Calculated properties

Na2Zn3 (Immm) by r2SCAN -> conventional cell volume 214.1 Å³, number of formula units Z 2